Within PET-MAD-S 1.6 (machine-learned potential), V6Pb2O (space group P-3m1) is found to have an elastic stiffness coefficient c44 of 67.30 GPa, a ν_VRH of 0.356, a speed of sound (longitudinal, polycrystalline) of 4.506 km/s, an aggregate shear-wave velocity VS of 2.129 km/s and a ΘD (elastic) of 291.8 K.